According to r2SCAN, Ca4SiP in I4_1/amd, tetragonal has a reflectance (λ = 450 nm) of 32 %, a reflectance (λ = 550 nm) of 27 %, a reflectance (λ = 633 nm) of 25 % and a reflectance (λ = 650 nm) of 25 %. At the r2SCAN level, Y2Cu4InGe3 in P-4m2, tetragonal shows a reflectance (λ = 450 nm) of 50 %, a reflectance (λ = 550 nm) of 53 %, a reflectance (λ = 633 nm) of 50 % and a reflectance (λ = 650 nm) of 50 %. According to r2SCAN, NdRh2B2C in I4/mmm has a reflectance (λ = 450 nm) of 52 %, a reflectance (λ = 550 nm) of 49 %, a reflectance (λ = 633 nm) of 48 % and a reflectance (λ = 650 nm) of 48 %. According to r2SCAN, Hf2Si in P6_3/mmc, hexagonal has a reflectance (λ = 450 nm) of 52 %, a reflectance (λ = 550 nm) of 53 %, a reflectance (λ = 633 nm) of 53 % and a reflectance (λ = 650 nm) of 54 %. According to r2SCAN, FePd5Zn4 in P4/mmm, tetragonal has a reflectance (λ = 450 nm) of 49 %, a reflectance (λ = 550 nm) of 57 %, a reflectance (λ = 633 nm) of 65 % and a reflectance (λ = 650 nm) of 66 %. According to r2SCAN, LaMgGa in P-62m, hexagonal has a reflectance (λ = 450 nm) of 62 %, a reflectance (λ = 550 nm) of 63 %, a reflectance (λ = 633 nm) of 63 % and a reflectance (λ = 650 nm) of 63 %. At the r2SCAN level, SrCuIn4 in Cmcm, orthorhombic shows a reflectance (λ = 450 nm) of 69 %, a reflectance (λ = 550 nm) of 72 %, a reflectance (λ = 633 nm) of 74 % and a reflectance (λ = 650 nm) of 74 %. According to r2SCAN, La2Pd4Al3 in Cmce, orthorhombic has a reflectance (λ = 450 nm) of 47 %, a reflectance (λ = 550 nm) of 51 %, a reflectance (λ = 633 nm) of 54 % and a reflectance (λ = 650 nm) of 55 %. According to r2SCAN, Ca3AgIn3Si2 in P-62m, hexagonal has a reflectance (λ = 450 nm) of 55 %, a reflectance (λ = 550 nm) of 63 %, a reflectance (λ = 633 nm) of 57 % and a reflectance (λ = 650 nm) of 54 %. According to r2SCAN, NiPtAl in I4mm, tetragonal has a reflectance (λ = 450 nm) of 43 %, a reflectance (λ = 550 nm) of 47 %, a reflectance (λ = 633 nm) of 54 % and a reflectance (λ = 650 nm) of 55 %. According to r2SCAN, CaScAl4 in F-43m, cubic has a reflectance (λ = 450 nm) of 55 %, a reflectance (λ = 550 nm) of 66 %, a reflectance (λ = 633 nm) of 55 % and a reflectance (λ = 650 nm) of 54 %.